Calculated properties

Crystal; Space group; Method; Formation energy [eV/atom]; experiment
CuAsSe2; No. 33; r²SCAN; -0.09; CuAsSe2 (phase not stated): formation enthalpy = -73.8 kJ/mol, or -0.191 eV/atom (298 K, EMF)